HfZrSe$_4$ in bilayer form; r2SCAN+rVV10; out-of-plane interlayer force constant per unit area 58.8 GPa/nm; interlayer shear force constant per unit area 17.2 GPa/nm; interlayer gap between outermost atomic planes 3.08 Å
SiP$_2$S$_6$ in bilayer form; r2SCAN+rVV10; out-of-plane interlayer force constant per unit area 58.3 GPa/nm; interlayer shear force constant per unit area 12.2 GPa/nm; interlayer gap between outermost atomic planes 3.254 Å
PtTe$_2$ in bilayer form; r2SCAN+rVV10; out-of-plane interlayer force constant per unit area 91.3 GPa/nm; interlayer shear force constant per unit area 64.1 GPa/nm; interlayer gap between outermost atomic planes 2.61 Å
Nb$_3$Cl$_8$ in bilayer form; r2SCAN+rVV10 (remark: this method failed a lab check: normal stiffness); out-of-plane interlayer force constant per unit area 54.3 GPa/nm